DFT results

formula  symmetry  method  result
LaTeO4F  C2/m  r2SCAN+D3(BJ)-ATM  unit-cell volume (28 atoms) 515.1 Å³
Pd2HfSr  P4/mmm  r2SCAN+rVV10  unit-cell volume 85.38 Å³; number of formula units Z 1
Lu4Ac2O8IBr  I4/mmm  DFT-PBEsol  unit-cell volume 585.1 Å³; number of formula units Z 2
GeTiO4  Cmmm  LAK  unit-cell volume 122.0 Å³; number of atoms in the cell 12
Nb2Ti  P63/mmc  DFT-HSE06  unit-cell volume (Z = 4) 219.1 Å³
InCdNaF6  P42nm  DFT-r2SCAN  unit-cell volume 262.3 Å³; number of atoms in the cell 18
TiHf2C2O  I4/mmm  DFT-PBEsol  unit-cell volume 136.4 Å³; number of formula units Z 2
Sm2As4O9  P-1  DFT-r2SCAN  unit-cell volume (30 atoms) 464.4 Å³
ZnHgYLa  F-43m  PBEsol+SOC  unit-cell volume (16 atoms) 402.5 Å³; volume per atom 25.15 Å³
ScLiSe2  P3m1  HSEsol  unit-cell volume (4 atoms) 87.35 Å³
Ba2MgO2Cl2  C2/m  r2SCAN+D3(BJ)-ATM  unit-cell volume 313.2 Å³; number of formula units Z 2
TaSb3O7  C2221  DFT-r2SCAN  unit-cell volume 652.5 Å³; number of atoms in the cell 44
Mg3SbP  P21/m  r2SCAN+rVV10  unit-cell volume (Z = 2) 225.6 Å³
Gd2GaGe  Amm2  DFT-r2SCAN  unit-cell volume (Z = 2) 190.6 Å³
LaIr3GeSi  P63/mmc  DFT-PBE  unit-cell volume (Z = 2) 210.9 Å³
AgPtScMg  F-43m  r2SCAN-L  unit-cell volume 283.7 Å³; number of atoms in the cell 16